| Formula | Space group | Functional | Result |
|---|---|---|---|
| C₄H₆O₆Zn | P2₁/c | r²SCAN+rVV10 | band gap pressure coefficient -77.2 meV/GPa; calculated bandgap volume deformation potential α_V 2.44 eV; calculated a_V (lowest direct gap) 2.73 eV; bulk modulus (K) 31.6 GPa |
| Sr6Ge2ON | Fm-3m | r²SCAN+rVV10 | Sr–N nearest-neighbor distance 2.52 Å; Sr–O nearest-neighbor distance 2.55 Å; Sr–Ge nearest-neighbor distance 3.59 Å |